Calculated properties

Crystal & Symmetry & Method & Volume of the conventional unit cell (14 atoms) [Å³] & Volume per atom [Å³] \\
\hline
strontium indium sulfide & I422 & r2SCAN & 368.0 & 26.28 \\